HSE06 gives Fe4SeS5 (C2) (remark: doubtful: it includes the strain energy of another functional's geometry) a ΔE_f of -0.07 eV per atom.